Calculations on rhombohedral Al₁₃C₂ (space group R-3m, rhombohedral) with BLYP yield a formation energy from the elements of -0.11 eV atom⁻¹. Calculations on rhombohedral KFePb₂O₆ (space group R3, rhombohedral) with r2SCAN (remark: not the ground state; without LO-TO splitting) yield a highest-frequency Γ mode without LO–TO splitting of 614 1/cm. Calculations on Cr2Pt (space group Fd-3m) with LDA yield a theoretical bandgap of 0.00 eV. With r2SCAN+rVV10, we obtain for TlInAl2Br8 (space group R-3) a hole eff. mass (ab plane) of 3.0 m₀ and a hole eff. mass (c direction) of 1.6 m₀. With r2SCAN shifted to the HSE06 gap, we obtain for orthorhombic NpO₂Cl₂ (space group Pnma, orthorhombic) an a-axis refractive index at 589 nm of 1.99, a refractive index at 589 nm for light polarized along b of 2.41 and a refractive index n_c at 589 nm of 1.98. With r2SCAN with HSE06 band edges, we obtain for a Zn-on-N antisite in tetragonal Mg₂ZnN₂ (space group I4/mmm, tetragonal) (remark: further charges may be stable) a trap level E_t − E_v (3+/2+) of 0.72 eV, a trap depth E_c − E_t (3+/2+) of 0.61 eV, a trap level E_t − E_v (2+/+) of 1.03 eV and a trap depth E_c − E_t (+/0) of 0.04 eV. With HSE06, we obtain for hexagonal ZrNi₇ (space group P-6m2, hexagonal) (in the unit cell of NbNi₇) an average DOS within approximately ±0.2 eV of the Fermi level of 0.314 states/eV per atom, a spin polarization P close to the Fermi level of -25.91 % and a largest single-site spin moment (m_max) of 1.023 μB. Calculations on Y4CSeS2 (space group P2/m) with r2SCAN yield an unscreened intraband plasma energy of 3.48 eV, a lowest unscreened intraband plasma energy over electric-field directions of 2.97 eV, an energy of the lowest plasmon mode of 17.13 eV, a solar-weighted absorptance of an optically thick sample of 59 %, a visible light transmission (VLT) through a 10 nm film of 63 % and a hyperbolic bandwidth of 0.00 eV.